Simulation summary

ZnSiO3 in Pnma / r2SCAN+rVV10 / unit cell volume: 164.1 Å³ / number of atoms in the cell: 20
Zr3Al in Pm-3m / EAM (force field) / unit cell volume: 89.51 Å³ / number of atoms in the cell: 4
CsKCa2P2 in #99 / GGA-PBEsol / unit cell volume: 193.2 Å³ / number of formula units Z: 1
YSc5In3 in #193 / r²SCAN / unit cell volume: 431.3 Å³ / number of formula units Z: 2
ZrNbAs2 in P-6m2 / HSE / unit cell volume: 151.7 Å³ / number of atoms in the cell: 8 / volume per atom: 18.97 Å³
ordered SiSe0.5S1.5 in #8 / r2SCANh / unit cell volume (12 atoms): 340.1 Å³
Li3NiCoO5 in #2 / r2SCAN+U / unit cell volume (20 atoms): 158.2 Å³
A15 Mo3Pt / r2SCAN+rVV10 / unit cell volume (8 atoms): 123.6 Å³ / volume per atom: 15.45 Å³
Li3MgHf12N16 in #38 / r²SCAN / unit cell volume (Z = 2): 713.0 Å³
VNi4Ga in #12 / r²SCAN / unit cell volume (12 atoms): 135.5 Å³ / volume per atom: 11.29 Å³
ordered In0.5Ga1.5NAs in #38 / DFT-LDA / unit cell volume (16 atoms): 273.5 Å³ / volume per atom: 17.10 Å³
cesium hexafluorobismuthate in #148 / GGA-PBE / unit cell volume (hexagonal axes): 512.9 Å³ / number of atoms in the cell: 24